r2SCAN+rVV10 predicts that tungsten replacing molybdenum in zirconium molybdenum oxide (ZrMo2O8) (space group C2/m) (site fraction 1/8) (remark: doubtful: the cells may differ in a second way, such as a distortion that only some of them made, so their differences needn't come from the stated change) has a substitution energy of -0.56 eV.
r2SCAN+rVV10 gives potassium cerium yttrium selenide (K3CeY2Se6) (space group C2/m) (300 K) an a-axis κ_ph within one 100 nm crystallite of 3.5 W/m·K, a lattice contribution to the thermal conductivity along b within one grain of size 100 nm of 3.1 W/m·K and a κ_L along c in a single 100 nm grain of 1.8 W/m·K.
r2SCAN shifted to the HSE06 gap predicts that Ra2UO3N (space group Immm) has a direct absorption edge (α = 1 μm⁻¹) of 3.71 eV, a calculated absorption onset relative to the band gap of 0.56 eV, a direct absorption edge (α = 10 μm⁻¹) of 4.99 eV, a direct absorption coefficient at 589 nm of 0.00 per μm and an ideal solar cell efficiency for a 0.5 μm thick absorber with direct absorption only of 0.7 %.
r2SCAN+rVV10 predicts that SeS (space group C2) has an energy difference ΔE (non-polar reference minus polar structure) of 193 meV/atom.